First-principles data

ZnSO4 (space group Pnma), (110) surface, ending in O over O, from the bulk band edges; DFT-HSE06; surface electron affinity χ: 3.1 eV
Sr3MgPtO6(10-11) surface (space group R-3c), top layer O, then SrMg, from the bulk band edges; DFT-r2SCAN; surface electron affinity χ: 0.9 eV
Al2S2Se (space group C2/m), sheet, 1 layer; HSE06+D3 (remark: doubtful); surface electron affinity χ: 3.0 eV
ZnSc2S4 thiospinel(111) surface, top layer a half layer of Sc, then Zn, from the bulk band edges; DFT-r2SCAN; surface electron affinity χ: 3.9 eV
stillwellite-type BaBAsO5(11-20) surface, top layer a half layer of O, then BaAs (out of BaBAs), 2 O and 2 B, from the bulk band edges; DFT-r2SCAN; surface electron affinity χ: 2.6 eV
tetragonal magnesium orthotitanate(100) surface, top layer Mg3TiO4, then 2 O and 2 Mg, from the bulk band edges; DFT-HSE06; surface electron affinity χ: 2.6 eV
ScInSb6Se8Te4, sheet; DFT-PBEsol (remark: doubtful); electron affinity χ: 5.1 eV
LaSiAs3(100) surface (space group Pna2_1), top layer 2 As, then Si, from the bulk band edges; DFT-HSE06; surface electron affinity χ: 4.3 eV
Ba4YSbO8(010) surface (space group Cmmm), top layer O, then Ba2O, from the bulk band edges; DFT-r2SCAN; surface electron affinity χ: 0.2 eV
SnS (tin monosulfide) (space group Cmc2_1), (150) slab, top layer S, then Sn and S, from the bulk band edges; r²SCAN+rVV10; surface electron affinity χ: 4.1 eV; vs observed: SnS (Pnma): surface electron affinity = 3.65 eV (single crystal, 300 K, XPS and IPES)
alpha-lead chloride(001) surface, thickness t = 14.9 Å; DFT-r2SCAN; surface electron affinity χ: 4.1 eV
orthorhombic Ca3AsN(121) surface, top layer 4 Ca, then Ca, from the bulk band edges; DFT-r2SCAN; surface electron affinity χ: 0.6 eV
Ca2P2Se6(011) surface (space group P2_1/c), top layer CaSe, then Se, from the bulk band edges; DFT-HSE06; surface electron affinity χ: 2.9 eV
Na2OsO4(21-30) surface (space group P-62m), top layer O, then Na (out of NaOs), O, O (out of NaO2), NaOs and O, from the bulk band edges; DFT-r2SCAN; surface electron affinity χ: 4.1 eV
rhombohedral barium bismuthate(10-10) surface (space group R-3), thickness t = 3.6 Å; DFT-HSE06 (remark: doubtful: this k-mesh is coarse for a metal); surface electron affinity χ: 3.5 eV
wurtzite gallium antimonide(10-10) surface, top layer GaSb, then GaSb, from the bulk band edges; DFT-HSE06; surface electron affinity χ: 3.9 eV; vs observed: GaSb (cubic, F-43m): surface electron affinity = 4.06 eV (300 K)
Ba5Bi2O9(O2) (space group C2), (001) surface, ending in half a plane of O over Ba, O and O, from the bulk band edges; DFT-r2SCAN; surface electron affinity χ: 1.6 eV
ZrCuSiAs-type LaZnAsO(102) surface, top layer ZnO, then As, from the bulk band edges; DFT-r2SCAN; surface electron affinity χ: 3.0 eV
Rb4P21I (space group Cmcm), (110) surface, ending in half a plane of P over I, from the bulk band edges; DFT-HSE06; surface electron affinity χ: 3.2 eV
CdClI (space group P21/m), sheet, 3 layers; HISS; surface electron affinity χ: 3.3 eV
Al2BiAs(101) surface (space group I-42d), top layer a half layer of Al, then Bi, from the bulk band edges; DFT-HSE06; surface electron affinity χ: 3.9 eV
Cu2NiO3(100) surface (space group Pmmn), top layer Cu2NiO3, then Cu2NiO3, from the bulk band edges; r²SCAN+U; surface electron affinity χ: 4.0 eV
CaCu2F9(01-11) surface (space group P321), top layer a half layer of F, then F and F, from the bulk band edges; DFT-r2SCAN (remark: The work function lies outside the usual range, so it may be wrong; The electron affinity lies outside the usual range, so it may be wrong); surface electron affinity χ: 9.0 eV
YF3 (yttrium fluoride) (space group P-3c1), (10-11) slab, top layer 2 F, then F, from the bulk band edges; DFT-r2SCAN; surface electron affinity χ: 2.1 eV